half-Heusler LiInSn (F-43m); DFT-r2SCAN; wavelength of the dip in R(λ): 620 nm; reflectivity at the dip wavelength: 49 %
Mg₂AgSn (P4/mmm); DFT-r2SCAN; wavelength of the dip in R(λ): 620 nm; reflectivity at the dip wavelength: 60 %
TiV₅C₆ (C2/m); DFT-r2SCAN; wavelength of the dip in R(λ): 680 nm; reflectivity at the dip wavelength: 45 %
Sr₂LaYSe₄ (P2/m); r2SCAN+rVV10; wavelength of the dip in R(λ): 510 nm; reflectivity at the dip wavelength: 7 %
CaYIn4 (Pmmm); DFT-r2SCAN; wavelength of the dip in R(λ): 400 nm; reflectivity at the dip wavelength: 56 %
CaMgAu₂Ga₂ (P-3m1); DFT-r2SCAN; wavelength of the dip in R(λ): 460 nm; reflectivity at the dip wavelength: 45 %
Sc3CuIn3Si2 (P-62m); DFT-r2SCAN; wavelength of the dip in R(λ): 460 nm; reflectivity at the dip wavelength: 50 %
La₂RhTe (R-3m); r2SCAN+rVV10; wavelength of the dip in R(λ): 660 nm; reflectivity at the dip wavelength: 31 %
Ba₂Zn₅Ge₃ (Ibam); DFT-r2SCAN; wavelength of the dip in R(λ): 670 nm; reflectivity at the dip wavelength: 48 %
Ba₃Rh₄Zn₂ (C2/m); DFT-r2SCAN; wavelength of the dip in R(λ): 490 nm; reflectivity at the dip wavelength: 48 %
Y₆Ag₅Ge (Cmmm); DFT-r2SCAN; wavelength of the dip in R(λ): 420 nm; reflectivity at the dip wavelength: 36 %
Ca₂ZnIn (P4/mmm); DFT-r2SCAN; wavelength of the dip in R(λ): 550 nm; reflectivity at the dip wavelength: 51 %
Sr₂PdAu₃Sn₄ (P-4m2); DFT-r2SCAN; wavelength of the dip in R(λ): 460 nm; reflectivity at the dip wavelength: 44 %
LaCu₂Sn (Pmmn); DFT-r2SCAN; wavelength of the dip in R(λ): 450 nm; reflectivity at the dip wavelength: 39 %
Sr₂Ag₃GaGe₄ (P-4m2); DFT-r2SCAN; wavelength of the dip in R(λ): 610 nm; reflectivity at the dip wavelength: 49 %
Ti₃AuC (Pm-3m); DFT-r2SCAN; wavelength of the dip in R(λ): 450 nm; reflectivity at the dip wavelength: 43 %
Lu5Ge3C (P63/mcm); DFT-r2SCAN; wavelength of the dip in R(λ): 630 nm; reflectivity at the dip wavelength: 40 %
SrAu₃Zn (I4mm); DFT-r2SCAN; wavelength of the dip in R(λ): 700 nm; reflectivity at the dip wavelength: 65 %
Hf₂CoRh (P4/mmm); DFT-r2SCAN; wavelength of the dip in R(λ): 520 nm; reflectivity at the dip wavelength: 40 %
BaPrMn2O6 (P4/mmm); r2SCAN+U; wavelength of the dip in R(λ): 500 nm; reflectivity at the dip wavelength: 6 %
Ca3Ni2Cu2As4 (P-3m1); DFT-r2SCAN; wavelength of the dip in R(λ): 570 nm; reflectivity at the dip wavelength: 28 %
LiCu₂Sn (P6₃/mmc); DFT-r2SCAN; wavelength of the dip in R(λ): 580 nm; reflectivity at the dip wavelength: 33 %
HfCuSn (P6₃mc); DFT-r2SCAN; wavelength of the dip in R(λ): 390 nm; reflectivity at the dip wavelength: 43 %
YZnSi (I4₁md); DFT-r2SCAN; wavelength of the dip in R(λ): 550 nm; reflectivity at the dip wavelength: 40 %
CaPd₂P₂ (P4/nmm); DFT-r2SCAN; wavelength of the dip in R(λ): 400 nm; reflectivity at the dip wavelength: 26 %
Tm₅Ir₃ (P6₃/mcm); DFT-r2SCAN; wavelength of the dip in R(λ): 520 nm; reflectivity at the dip wavelength: 49 %
Ca₂LaBiN (P4/mmm); r2SCAN+rVV10; wavelength of the dip in R(λ): 740 nm; reflectivity at the dip wavelength: 14 %
Ca3PtIn3Si2 (P-62m); DFT-r2SCAN; wavelength of the dip in R(λ): 660 nm; reflectivity at the dip wavelength: 50 %
Al5Si (Cmmm); DFT-r2SCAN; wavelength of the dip in R(λ): 670 nm; reflectivity at the dip wavelength: 82 %
Sr₃Ga₄ (Immm); DFT-r2SCAN; wavelength of the dip in R(λ): 490 nm; reflectivity at the dip wavelength: 40 %
V₄Al₃ (I4/mmm); DFT-r2SCAN; wavelength of the dip in R(λ): 570 nm; reflectivity at the dip wavelength: 49 %
YAsSe (Pnma); DFT-r2SCAN; wavelength of the dip in R(λ): 430 nm; reflectivity at the dip wavelength: 33 %